Calculations on indium bismuthide (P4/nmm) with linear response in PBEsol yield an electron-phonon coupling constant of 0.39.

Calculations on InAlP2 (P3m1) with PBEsol yield a min. optical phonon freq. at Γ (imag. as negative) of 71.85 1/cm, a lattice thermal conductivity at 300 K, averaged over x, y and z of 35.81 W/(m·K), a lattice thermal conductivity κ⊥ (normal to c) at 300 K of 40.50 W/(m·K), a phonon thermal conductivity along the c-axis at 300 K of 26.42 W/(m·K) and an orientation-averaged phonon thermal conductivity at 300 K for isotopically pure material of 35.92 W/(m·K).

Calculations on TmPdGe2 (Immm) with r2SCAN (remark: 4f moments left out) yield a magnetic moment of 0.00 μB per atom.

Calculations on gamma-titanium aluminide (under biaxial strain of -3% in the (001) plane) with PBEsol yield a min. optical phonon freq. at Γ (imag. as negative) of 264.6 1/cm.